Simulation summary

Task: estimate the r2SCAN+rVV10 with HSE06 band edges result for P vacancy in In7GaP8 in F-43m (site 16e at 0.88 0.88 0.88).
Answer: zero-phonon line for hole capture in charge state 0 0.98 eV, relaxation energy for hole capture in charge state 0 0.28 eV, ⟨ħω⟩ (h⁺ capture, initial q = 0) 19 meV, lower bound on the electron–phonon coupling strength (Huang–Rhys S) for hole capture at defect charge 0 14.8, classical NMP hole-capture barrier (initial charge state 0) 0.45 eV and vertical emission energy for radiative hole capture by the 0 state 0.71 eV

Q: What does r2SCAN+rVV10 give for the ZrSiS–1L-GaS interface?
A: The unrelaxed work of separation W_sep is 0.251 J m-2, the interfacial separation d_int is 3.355 Å, the contact work function is 4.820 eV and the vacuum level with the sheet relative to that without it is -0.018 eV.

Q: What does r2SCAN+rVV10 with HSE06 band edges give for Fm-3m BaO(100) on P-4m2 InGaSb2(001) [zincblende (100)]?
A: The barrier height for holes going from the film to the substrate is -2.92 eV and the barrier height for electrons going from the substrate to the film is 0.19 eV.

Task: estimate the r2SCAN + spin-orbit coupling result for Cs3KCu2Cl6 in P-3m1.
Answer: valence-band spin splitting 0.00 meV, linear spin-splitting coefficient for holes 0.00 eV Å, conduction-band spin splitting Δ_c 0.00 meV and conduction-band spin-splitting constant α 0.00 eV Å